[r2SCAN+SOC] Ca3Y (space group P4/nmm), (001) surface, 21.5 Å film: vacuum work function = 2.82 eV